Simulation summary

According to r2SCAN meta-GGA, α-triphosphorus pentanitride [C2/c] has a per-axis u_rms of N at T = 0 K of 5.5 pm, a per-axis u_rms of N at T = 300 K of 8.2 pm, a per-axis u_rms of P at T = 0 K of 3.7 pm and a per-axis u_rms of P at T = 300 K of 5.6 pm. At the r2SCAN meta-GGA level, ordered Sn₀.₇₅Ge₀.₂₅O₂ [Immm] shows a per-axis u_rms of O at T = 0 K of 5.2 pm, a per-axis u_rms of O at T = 300 K of 7.1 pm, a per-axis u_rms of Ge at T = 0 K of 3.3 pm, a per-axis u_rms of Ge at T = 300 K of 5.5 pm, a per-axis u_rms of Sn at T = 0 K of 2.9 pm and a per-axis u_rms of Sn at T = 300 K of 5.3 pm. At the r2SCAN meta-GGA level, double perovskite strontium yttrium niobate shows a per-axis u_rms of O at T = 0 K of 6.0 pm, a per-axis u_rms of O at T = 300 K of 9.2 pm, a per-axis u_rms of Sr at T = 0 K of 4.2 pm, a per-axis u_rms of Sr at T = 300 K of 8.8 pm, a per-axis u_rms of Y at T = 0 K of 3.4 pm and a per-axis u_rms of Y at T = 300 K of 6.3 pm. According to r2SCAN meta-GGA, TcP₃ [Pnma] has a per-axis u_rms of P at T = 0 K of 4.3 pm, a per-axis u_rms of P at T = 300 K of 6.0 pm, a per-axis u_rms of Tc at T = 0 K of 3.0 pm and a per-axis u_rms of Tc at T = 300 K of 4.9 pm.